Calculated properties

At the r2SCAN+U level, Sr2DyCu2GaO7 in Ima2, #46 shows a maximum sphere-projected spin moment m_s without 4f moments of 0.59 μ_B, an average spin splitting within 1 eV below the valence band maximum of 0.005 eV, an average spin splitting within 1 eV above the conduction band minimum of 0.002 eV and an energy change from the most favourable altermagnetic order to the most favourable competing order of 0.0 meV per magnetic atom.

At the r2SCAN meta-GGA level, the Ho-Co-Bi compound Ho5Co2Bi in I4/mcm, #140 shows a maximum sphere-projected spin moment m_s without 4f moments of 1.08 μ_B and an energy change from the most favourable altermagnetic order to the most favourable competing order of -14 meV per magnetic atom.

At the r2SCAN meta-GGA level, Dy2Tc2O7 in Fd-3m shows a maximum sphere-projected spin moment m_s without 4f moments of 1.70 μ_B and an energy change from the most favourable altermagnetic order to the most favourable competing order of -6.6 meV per magnetic atom.